{"compound": "monoclinic Ca₂SiO₄", "space_group": "P2₁/c", "method": "r2SCAN", "hole mass (at 18° from a) [m_e]": 8.5, "hole mass (along b) [m_e]": 16, "hole mass (at 18° from the normal to the ab plane) [m_e]": 17}